Simulation summary

When Li3AlSiO5 (Cm, #8) is calculated with DFT (r2SCAN), the unit cell volume is 151.8 Å³ and the number of atoms in the cell is 20.
We ran DFT (r2SCAN) on VTc (Pm-3m, #221) and found that its cell volume V (Z = 1) is 27.16 Å³ and its volume per atom is 13.58 Å³.
We ran DFT (r2SCAN) on CaPdIn4 (Cmcm, #63) and found that its conventional cell volume is 566.9 Å³ and its number of formula units Z is 4.
We ran r2SCAN+rVV10 on Tl3NdSb2Se6 (C2/m, #12) and found that its volume of the unit cell is 695.3 Å³, its number of atoms in the cell is 24 and its volume per atom is 28.97 Å³.
We ran DFT (r2SCAN) on ScInS2 (R-3m, #166) and found that its cell volume V (hexagonal axes) is 271.9 Å³ and its number of atoms in the cell is 12.
We ran DFT (r2SCAN) on TiVGe (P4/nmm, #129) and found that its unit cell volume (Z = 2) is 89.94 Å³.
We ran DFT (LDA) on open-framework Si (Si24) (Cmcm, #63) and found that its unit cell volume (24 atoms) is 509.6 Å³ and its volume per atom is 21.24 Å³.
We ran MACE-MPA-0 (machine-learned potential) on PbSn4S5 (I4/mmm, #139) and found that its unit cell volume is 510.9 Å³ and its number of atoms in the cell is 20.
When Fr6Te2SeS (P3) is calculated with DFT (PBEsol), the volume of the unit cell is 473.0 Å³ and the number of formula units Z is 1.
When PbFCl-type CaHCl is calculated with DFT (r2SCAN), the unit-cell volume is 100.1 Å³ and the number of formula units Z is 2.
We ran r2SCAN+rVV10 on TaSe (Pnma, #62) and found that its unit cell volume (8 atoms) is 145.5 Å³.
We ran DFT (r2SCAN) on Hf4NH5 (R3m, #160) and found that its cell volume V (hexagonal axes) is 298.8 Å³ and its number of formula units Z is 3.
When Y2SeTe2 (P-6m2, #187) is calculated with DFT (PBE), the unit-cell volume (Z = 1) is 180.5 Å³.
We ran DFT (PBE) on Ta2SiO7 (P21) and found that its volume of the conventional unit cell is 276.0 Å³, its number of formula units Z is 2 and its volume per atom is 13.80 Å³.
We ran hybrid DFT (HSE06) on BSiGeP (Cc) and found that its cell volume V is 254.6 Å³ and its number of atoms in the cell is 16.
We ran DFT (PBE) on ScAlO3 (R3c) and found that its cell volume V (hexagonal axes, Z = 6) is 301.1 Å³.
When Pb2SSe (R-3m, #166) is calculated with SevenNet-l3i5 (machine-learned potential), the cell volume (hexagonal axes) is 343.0 Å³, the number of formula units Z is 3 and the volume per atom is 28.58 Å³.
We ran DFT (PBEsol) on ScPdGa (Cmcm, #63) and found that its unit cell volume (Z = 4) is 202.6 Å³.
We ran r2SCAN+rVV10 on Sr4PbTe5 (I4/mmm) and found that its cell volume is 730.2 Å³, its number of formula units Z is 2 and its volume per atom is 36.51 Å³.
When Cr2SSe (P3m1, #156) is calculated with DFT (PBEsol), the volume of the unit cell is 86.20 Å³ and the number of atoms in the cell is 4.
When MgRuAs (P-62m, #189) is calculated with DFT (r2SCAN), the cell volume is 140.1 Å³, the number of atoms in the cell is 9 and the volume per atom is 15.57 Å³.
We ran PET-OMat-S+D3(BJ) (machine-learned potential) on Cu2Bi2Al2S3Cl8 (P63/m, #176) and found that its volume of the unit cell (Z = 2) is 848.9 Å³.
We ran DFT (r2SCAN) on BaAu2O4 (I41/a) and found that its conventional cell volume (Z = 4) is 430.4 Å³.
We ran DFT (PBE) on CdHg3S4 (P-43m, #215) and found that its cell volume V is 216.5 Å³ and its number of formula units Z is 1.